With DFT-LDA, we obtain for Al4P3As (I-42m) (-1.2% uniaxial strain along [001]) a volume of 21 A^3/atom. With HSE06+D3(BJ), we obtain for ZrTiTe4 (P2/m) (+5.4% shear strain between [010] and [100]) a calculated band gap Eg of 0.0 eV. With r²SCAN, we obtain for Bi2CoSc6 (P-62m) an ε″ (interband, 0.5 eV) of 35, an ε″ (interband, 0.75 eV) of 28, an ε″ (interband, 1 eV) of 25, an ε″ (interband, 1.25 eV) of 22, an ε″ (interband, 1.5 eV) of 20 and an ε″ (interband, 2 eV) of 16. Calculations on usovite (Al2MgCaBa2F14) with r²SCAN yield a F rms displacement from equilibrium along a, ⟨u_a²⟩^(1/2), at 298 K of 0.105 angstrom, a b-axis RMS displacement of F at 298 K of 0.105 angstrom and an rms displacement of F along c at 298 K of 0.106 angstrom. Calculations on Tc2W2H3 (021) (Pbam) with r²SCAN yield an E_vac − EF of 4.4 eV. With r²SCAN with spin–orbit coupling, we obtain for holes in β-Ga2O3 (C2/m) a thermopower S with 1e+18 carriers/cm³ at 600 K of 829 μV K⁻¹, a thermopower S with 1e+19 carriers/cm³ at 600 K of 631 μV K⁻¹, a thermopower S with 1e+20 carriers/cm³ at 600 K of 433 μV K⁻¹ and a thermopower S with 1e+21 carriers/cm³ at 600 K of 235 μV K⁻¹. Calculations on UTl2F7 (C2/c) with r²SCAN+U yield a ΔE_hull of 0.0 meV/atom and a density of 7.22 g/cm³. Calculations on Sn4Ru3IrLa2Ca2 (Fmm2) with r²SCAN+rVV10+SOC yield a calculated band gap Eg of 0.0 eV. With GGA-PBEsol, we obtain for Cr3FeCo4 (P2/m) a volume of 10 A^3/atom. With r²SCAN with HSE06 band edges, we obtain for P on Se's site in RuAsSe (P21) (site 2a at 0.16 0.37 0.57, in the growth that favours it most) a formation energy ΔEf with the Fermi level at the center of the bandgap of 0.38 eV. With r²SCAN+rVV10, we obtain for GdTeI (Pmmn) a ΔE_hull of 6 meV/atom, a crystal binding energy relative to isolated atoms of 4.37 eV atom⁻¹, a density of 5.86 g/cm³ and a heat of formation with spin-orbit effects included of -1.606 eV atom⁻¹. With PET-MAD-S 1.6 (machine-learned potential), we obtain for In8AuAg3 (Ibam) a formation energy of -0.1 eV atom⁻¹.